Simulation summary

At the derived from AFQMC on cohesion (with the RPA's size correction) level, layered hexagonal MgMoN2 shows a correlation contribution to the cohesive energy of 3.63 eV per atom.